{"compound": "Ag2LaLuS4", "space_group": "P-1", "method": "r2SCAN", "total magnetic moment [μB/formula unit]": 0.00}
{"compound": "Ta4Co7Ag", "space_group": "R-3m", "method": "HSEsol", "remark": "another spin order may be lower", "total magnetic moment [μB/formula unit]": 16.22}
{"compound": "Zr₂Ge", "space_group": "I4/mcm", "method": "r2SCAN", "total magnetic moment [μB/formula unit]": 0.00}
{"compound": "CaY₃Co", "space_group": "Pm-3m", "method": "r2SCAN", "total magnetic moment [μB/formula unit]": 0.00}